DFT results

Compound, Symmetry, Functional, Result
silver(II) sulphate, C2/c, hybrid DFT (HSE06), volume of the conventional unit cell (24 atoms) 359.5 Å³
BiMnCa2O6, C2/m, MACE-MPA-0 (machine-learned potential), volume of the conventional unit cell (20 atoms) 261.9 Å³; volume per atom 13.09 Å³
cristobalite-type boron orthophosphate, -, DFT-PBEsol, volume of the conventional unit cell (12 atoms) 127.7 Å³; volume per atom 10.64 Å³
TaZrCN, R3m, hybrid DFT (HSE06), volume of the conventional unit cell (hexagonal axes) 138.1 Å³; number of atoms in the cell 12; volume per atom 11.51 Å³
W2VB2, P4/mbm, PET-OMAD-S (machine-learned potential), volume of the conventional unit cell 107.0 Å³; number of formula units Z 2; volume per atom 10.70 Å³
Cu2AgO4, C2/m, DFT (r2SCAN), volume of the conventional unit cell 161.7 Å³; number of formula units Z 2
InWO4, Cmmm, DFT (LDA), volume of the conventional unit cell 141.8 Å³; number of formula units Z 2
BiIn2SbS4, P2/m, DFT (r2SCAN), volume of the conventional unit cell 202.7 Å³; number of atoms in the cell 8
ZrCuBa2N3, P4/nmm, r2SCAN+rVV10, volume of the conventional unit cell (14 atoms) 265.4 Å³; volume per atom 18.96 Å³
Ti5Cu7, P-3m1, DFT-PBEsol, volume of the conventional unit cell 162.9 Å³; number of formula units Z 1; volume per atom 13.57 Å³
Al9Ta2W, Fmmm, EAM (force field), volume of the conventional unit cell (Z = 4) 825.6 Å³
carborundum, Imm2, GFN1-xTB (tight binding), volume of the conventional unit cell 97.05 Å³; number of formula units Z 4; volume per atom 12.13 Å³